DFT results

According to PBEsol+D3, Mg2SnSiN4 (I-42m, #121) has a reciprocal of the direction-averaged inverse hole effective mass of 1.343 mₑ. According to r2SCAN with HSE06 band edges, the aluminum self-interstitial in GaAlP2 (P-4m2, #115) (remark: further charges may be stable) has a (1+/0) thermodynamic transition level above the valence band edge of 2.22 eV and a (1+/0) thermodynamic transition level below the conduction band edge of 0.06 eV.